First-principles data

According to r²SCAN, La₂CSe in R3̄m has a wavelength of the reflectance dip of 520 nm and a reflectivity at the dip of 23 %.